According to GGA-PBEsol, LuY4 (space group I4/m) has an ab-plane ρ × λ of 12.97 10⁻¹⁶ Ω m², a (ρλ)_c of 9.981 10⁻¹⁶ Ω m², a Poisson's ratio from the Hill-averaged bulk and shear moduli of 0.251, a polycrystalline longitudinal sound velocity of 3.620 km s⁻¹, an isotropic aggregate V_S of 2.087 km s⁻¹ and a Debye temperature from elastic wave velocities of 221.9 K.

According to SG4, Ag3Mg (space group I4/mmm) has an ab-plane ρ × λ of 9.033 10⁻¹⁶ Ω m² and a (ρλ)_c of 8.390 10⁻¹⁶ Ω m².

According to GGA-PBEsol, AgZrHf2 (space group P4/mmm) (fixed Hf2NbAg cell) has an ab-plane ρ × λ of 6.719 10⁻¹⁶ Ω m² and a (ρλ)_c of 11.00 10⁻¹⁶ Ω m².

According to r²SCAN, RhAuSn2 (space group P-3m1) (on the lattice of NiAuSn2) has an ab-plane ρ × λ of 7.953 10⁻¹⁶ Ω m² and a (ρλ)_c of 17.33 10⁻¹⁶ Ω m².

At the r²SCAN level, AuMo2C (space group R3m) shows an ab-plane ρ × λ of 8.897 10⁻¹⁶ Ω m² and a (ρλ)_c of 13.09 10⁻¹⁶ Ω m².

At the r²SCAN level, InAg2Au (space group I-4m2) shows an ab-plane ρ × λ of 9.882 10⁻¹⁶ Ω m² and a (ρλ)_c of 8.324 10⁻¹⁶ Ω m².

At the r²SCAN level, divanadium carbide (V2C) (space group R-3m) (fixed Mo2C cell) shows an ab-plane ρ × λ of 17.26 10⁻¹⁶ Ω m² and a (ρλ)_c of 11.99 10⁻¹⁶ Ω m².

According to r²SCAN, ZnPd2V (space group P4/mmm) (fixed VPd2Au cell) has an ab-plane ρ × λ of 10.99 10⁻¹⁶ Ω m² and a (ρλ)_c of 11.24 10⁻¹⁶ Ω m².

According to r²SCAN, Sn2AgSb (space group R3m) has an ab-plane ρ × λ of 16.06 10⁻¹⁶ Ω m² and a (ρλ)_c of 7.094 10⁻¹⁶ Ω m².